{"compound": "In2Al3Sb5", "space_group": "C2, no. 5", "system": "carriers: electrons", "method": "PBEsol, with HSE06's band energies", "remark": "not converged", "electron mobility along the highest-mobility axis (full matrix elements) [cm²/(V s)]": 2400, "weighted electron mobility μ(m*_DOS/me)^(3/2) [cm²/(V s)]": 290, "electron momentum relaxation time [fs]": 190, "DOS effective mass m*d of electrons with HSE06 band energies [m_0]": 0.27}